crystal, symmetry, method, result
Hf4ZnP, I422, DFT (r2SCAN), 5d-projected local density of states at the Fermi level per eV per hafnium atom 0.97; 3d-projected local density of states at the Fermi level per eV per zinc atom 0.024; 3p-projected local density of states at the Fermi level per eV per phosphorus atom 0.071
tetragonal HfZr2InN, P4/mmm, DFT (r2SCAN), 5d-projected local density of states at the Fermi level per eV per hafnium atom 0.55; 4d-projected local density of states at the Fermi level per eV per zirconium atom 1.25; 5s-projected local density of states at the Fermi level per eV per indium atom 0.017; 5p-projected local density of states at the Fermi level per eV per indium atom 0.12; 2p-projected local density of states at the Fermi level per eV per nitrogen atom 0.10
rhombohedral Co3Se8, R-3, DFT (r2SCAN), 3d-projected local density of states at the Fermi level per eV per cobalt atom 0.26; 4p-projected local density of states at the Fermi level per eV per selenium atom 0.078
orthorhombic Tb2Ru3Si5, Ibam, DFT (r2SCAN), 5d-projected local density of states at the Fermi level per eV per terbium atom 0.15; 4d-projected local density of states at the Fermi level per eV per ruthenium atom 0.21; 3p-projected local density of states at the Fermi level per eV per silicon atom 0.090
hexagonal Am2Ge, P-62m, DFT (r2SCAN), 6d-projected local density of states at the Fermi level per eV per americium atom 0.43; 5f-projected local density of states at the Fermi level per eV per americium atom 0.61; 4s-projected local density of states at the Fermi level per eV per germanium atom 0.019; 4p-projected local density of states at the Fermi level per eV per germanium atom 0.23
orthorhombic CaPtInSn, Cmc21, DFT (r2SCAN), 3d-projected local density of states at the Fermi level per eV per calcium atom 0.26; 5d-projected local density of states at the Fermi level per eV per platinum atom 0.14; 5s-projected local density of states at the Fermi level per eV per indium atom 0.056; 5p-projected local density of states at the Fermi level per eV per indium atom 0.27; 5s-projected local density of states at the Fermi level per eV per tin atom 0.039; 5p-projected local density of states at the Fermi level per eV per tin atom 0.25
monoclinic Y5AgS4, C2/m, DFT (r2SCAN), 4d-projected local density of states at the Fermi level per eV per silver atom 0.057; 4d-projected local density of states at the Fermi level per eV per yttrium atom 0.74; 3p-projected local density of states at the Fermi level per eV per sulfur atom 0.085
orthorhombic Fe3Pt, Pmmm, DFT (r2SCAN), 3d-projected local density of states at the Fermi level per eV per iron atom 0.50; 5d-projected local density of states at the Fermi level per eV per platinum atom 0.25
tetragonal Y2RhIr3Ge4, P-4m2, DFT (r2SCAN), 4d-projected local density of states at the Fermi level per eV per yttrium atom 0.66; 4d-projected local density of states at the Fermi level per eV per rhodium atom 0.33; 5d-projected local density of states at the Fermi level per eV per iridium atom 0.43; 4s-projected local density of states at the Fermi level per eV per germanium atom 0.035; 4p-projected local density of states at the Fermi level per eV per germanium atom 0.32
MgRhPd14, Amm2, DFT (r2SCAN), 4d-projected local density of states at the Fermi level per eV per rhodium atom 1.36; 4d-projected local density of states at the Fermi level per eV per palladium atom 1.07
orthorhombic Th3Tl5, Cmcm, DFT (r2SCAN), 6d-projected local density of states at the Fermi level per eV per thorium atom 0.64; 5f-projected local density of states at the Fermi level per eV per thorium atom 0.26; 6s-projected local density of states at the Fermi level per eV per thallium atom 0.028; 6p-projected local density of states at the Fermi level per eV per thallium atom 0.24
monoclinic Rb2AuI8, C2/m, r²SCAN+rVV10, 5d-projected local density of states at the Fermi level per eV per gold atom 0.026; 5p-projected local density of states at the Fermi level per eV per iodine atom 0.19